compound & space group & theory & result \\
\hline
Cs2TlAs7 & P2_12_12_1 & r2SCAN+rVV10 & cell volume V 1329 Å³; number of atoms in the cell 40 \\
Ca3ScTa3N8 & R-3m & DFT (r2SCAN) & volume of the conventional unit cell (hexagonal axes) 575.5 Å³; number of atoms in the cell 45 \\
TiO2 & P4_2/nmc & DFT (LDA) & cell volume 55.69 Å³; number of atoms in the cell 6 \\
alpha-NaFeO2-type SrHfN2 & R-3m & DFT (LDA) & cell volume V (hexagonal axes, Z = 3) 162.3 Å³; volume per atom 13.53 Å³ \\
calcite CaCO3 & R-3c & DFT (PBEsol) & unit cell volume (hexagonal axes) 364.7 Å³; number of atoms in the cell 30; volume per atom 12.16 Å³ \\
Fe4Co2SiAs & R-3m & DFT (r2SCAN) & unit cell volume (hexagonal axes, 24 atoms) 270.0 Å³ \\
TmMgAgAs2 & P3m1 & r2SCAN+rVV10 & conventional cell volume 106.3 Å³; number of formula units Z 1 \\
CoNi3Si4 & Pm & DFT (PBE) & unit cell volume 96.82 Å³; number of formula units Z 1; volume per atom 12.10 Å³ \\
BiSe2 & C2/m & PBE+D3(BJ) & volume of the unit cell 640.6 Å³; number of formula units Z 8 \\
Nb2Si3C5 & P3m1 & MACE-MPA-0 (machine-learned potential) & conventional cell volume (10 atoms) 121.6 Å³; volume per atom 12.16 Å³ \\
beta-tin Si & I4_1/amd & PET-MAD-S 1.6 (machine-learned potential) & unit cell volume (4 atoms) 60.94 Å³; volume per atom 15.24 Å³ \\
KRb5Br6 & Cm & DFT (PBEsol) & unit cell volume 941.3 Å³; number of formula units Z 2 \\